First-principles data

Formula  Symmetry  Case  Functional  Remark  Result
ScSeF  C2/m  +2.25% biaxial strain in the (001) plane  MACE-MPA-0+D3(BJ) (machine-learned potential)  -  energy relative to the unstrained cell 7.222 meV/atom; mean in-plane stress, positive in tension 2.828 GPa
atokite (SnPd3)  -  +3.6% biaxial strain in the (001) plane, other dimensions held  vdW-DF2  -  energy relative to the unstrained cell 29.07 meV/atom; mean in-plane stress, positive in tension 6.505 GPa
CdAg2GeS4  I-4  +0.75% biaxial strain in the (001) plane  PBEsol+D3(BJ)  -  energy relative to the unstrained cell 0.344 meV/atom; mean in-plane stress, positive in tension 0.354 GPa
Sn6Ru5Co  C2/m  -2.4% biaxial strain in the (001) plane  r²SCAN  doubtful  energy relative to the unstrained cell 14.57 meV/atom; mean in-plane stress, positive in tension -4.410 GPa
Ru4Ag3  R-3m  -2% biaxial strain in the (0001) plane  PET-MAD-S 1.6 (machine-learned potential)  -  energy relative to the unstrained cell 19.68 meV/atom; mean in-plane stress, positive in tension -11.05 GPa
WO3  P4/nmm  +0.75% shear strain between [001] and [100]  GAM  -  energy relative to the unstrained cell 0.068 meV/atom; shear stress 0.311 GPa
Ge4RuP4  P1  -1.5% biaxial strain in the (001) plane  vdW-DF3-opt2  -  energy relative to the unstrained cell 5.697 meV/atom; mean in-plane stress, positive in tension -3.351 GPa
In2ScN3  P-3m1  -1% biaxial strain in the (0001) plane  PET-OMat-S+D3(BJ) (machine-learned potential)  -  energy relative to the unstrained cell 3.113 meV/atom; mean in-plane stress, positive in tension -4.143 GPa
Mo3S2Se4  Cm  +0.75% biaxial strain in the (001) plane  rev-vdW-DF2  -  energy relative to the unstrained cell 0.671 meV/atom; mean in-plane stress, positive in tension 0.892 GPa
In3Hg3As2PSe3  Cm  +3% biaxial strain in the (010) plane  PBEsol  -  energy relative to the unstrained cell 14.74 meV/atom; mean in-plane stress, positive in tension 2.798 GPa
Pb2ZnMgBr8  C2/m  -1.5% uniaxial strain along [010]  PET-MAD-S 1.6+D3(BJ) (machine-learned potential)  -  energy relative to the unstrained cell 0.967 meV/atom; uniaxial stress, positive in tension -0.674 GPa
LiNbO3-type ZnGeO3  -  +5.4% shear strain between [1-100] and [11-20]  r²SCAN  -  energy relative to the unstrained cell 10.63 meV/atom; shear stress 6.621 GPa
tetragonal BaO2  I4/mmm  -0.75% uniaxial strain along [110]  PBEsol+D3(BJ)  -  energy relative to the unstrained cell 0.516 meV/atom; uniaxial stress, positive in tension -1.232 GPa
GeSb2Te4  R3m  -2% biaxial strain in the (0001) plane  rev-vdW-DF2  -  energy relative to the unstrained cell 6.097 meV/atom; mean in-plane stress, positive in tension -1.553 GPa
SnB2TiS6  R-3  +1% biaxial strain in the (0001) plane, other dimensions held  r²SCAN  -  energy relative to the unstrained cell 2.068 meV/atom; mean in-plane stress, positive in tension 1.617 GPa
Li2ClI  I-42d  +3% biaxial strain in the (001) plane, other dimensions held  PBEsol  -  energy relative to the unstrained cell 5.655 meV/atom; mean in-plane stress, positive in tension 1.116 GPa
Sr2MgH6  P-3m1  +1% uniaxial strain along [11-20]  r²SCAN  -  energy relative to the unstrained cell 0.268 meV/atom; uniaxial stress, positive in tension 0.897 GPa
Sc4N2Te3  Pnma  -1.5% uniaxial strain along [100]  PET-MAD-S 1.6 (machine-learned potential)  -  energy relative to the unstrained cell 1.495 meV/atom; uniaxial stress, positive in tension -1.406 GPa
TaMnNiRh  I-4m2  +0.75% uniaxial strain along [001]  PET-OMat-S (machine-learned potential)  -  energy relative to the unstrained cell 0.282 meV/atom; uniaxial stress, positive in tension 0.877 GPa
ScSbNi2O6  R3  -1.5% biaxial strain in the (11-20) plane  SevenNet-l3i5 (machine-learned potential)  not the ground state  energy relative to the unstrained cell 4.205 meV/atom; mean in-plane stress, positive in tension -4.061 GPa
AuV2  C2/m  +1% biaxial strain in the (100) plane  SevenNet-0 (machine-learned potential)  -  energy relative to the unstrained cell 1.265 meV/atom; mean in-plane stress, positive in tension 1.367 GPa
VAlO4  F-43m  -2% biaxial strain in the (001) plane  r2SCAN-L  -  energy relative to the unstrained cell 4.625 meV/atom; mean in-plane stress, positive in tension -1.475 GPa
B19 PtV  -  +4.5% uniaxial strain along [001]  PET-OMAD-S (machine-learned potential)  -  energy relative to the unstrained cell 26.86 meV/atom; uniaxial stress, positive in tension 12.99 GPa
Pb5C4Ge  I-4m2  -0.5% biaxial strain in the (001) plane  PET-OMat-S (machine-learned potential)  -  energy relative to the unstrained cell 0.326 meV/atom; mean in-plane stress, positive in tension -0.484 GPa